formula & symmetry & method & spin magnetic moment μ$_S$ on the vanadium atom [Bohr magnetons] \\
\hline
K1 O10 V4 & Cmcm, #63 & LDA & 0.00 \\